Simulation summary

Task: estimate the r2SCAN+rVV10 result for Sb₂Te (0001) [P-3m1] on top of Co (0001) [P6₃/mmc].
Answer: work of separation 1.55 J/m², shortest distance across 2.63 Å and contact potential -0.87 eV

Task: estimate the r2SCAN+rVV10 result for NbO (100) [Pm-3m] on top of Ta₂C (01-11) [P-3m1].
Answer: work of separation 4.35 J/m², shortest distance across 2.20 Å and contact potential -1.56 eV